Simulation summary

| Compound | Symmetry | Case | Theory | Average Mössbauer isomer shift (IS) referenced to CaSnO$_3$ or SnO$_2$ [mm/s] |
|---|---|---|---|---|
| La$_2$RhPd$_3$Sn$_2$ | P3m1, #156 | 119Sn Mössbauer parameters | r²SCAN | 1.67 |
| Pd$_2$AgSn$_8$ | C2/m, #12 | 119Sn Mössbauer parameters | r²SCAN | 2.48 |
| Y$_2$Pt$_3$ZnSn$_4$ | P-4m2, #115 | 119Sn Mössbauer parameters | r²SCAN | 1.53 |
| Sr$_3$Pt$_2$Sn$_3$ | Cmcm, #63 | 119Sn Mössbauer parameters | r²SCAN | 1.94 |
| Co$_2$Sn$_3$ | P6$_3$/mmc, #194 | 119Sn Mössbauer parameters | r²SCAN | 1.89 |
| Y$_{11}$Sn$_{10}$ | I4/mmm, #139 | 119Sn Mössbauer parameters | r²SCAN | 1.88 |